Computed values

[r²SCAN+rVV10] cubic RuFr2Br6 (Fm-3m): distance to the convex hull = 0.0 meV per atom, mass density = 5.56 g/cm3
[r²SCAN+SOC] tetragonal Bi2Pd2HfMg (I-42d) (remark: The undoped crystal's own electrons and holes change the coefficient by 10 μV/K or more up to 10¹⁹ per cm³ at 300 K, up to 10²⁰ at 600 K and up to 10²⁰ at 900 K, and the second set's often at heavier doping and lower temperature too. Those values hang on the overlap, and on giving electrons and holes the same relaxation time. HSE06 gives these bands no gap): intrinsic electrical conductivity divided by the relaxation time at room temperature = 2.0 ×10¹⁸ per Ω m s, intrinsic electrical conductivity divided by the relaxation time at 600 K = 4.4 ×10¹⁸ per Ω m s, intrinsic electrical conductivity divided by the relaxation time at 900 K = 7.8 ×10¹⁸ per Ω m s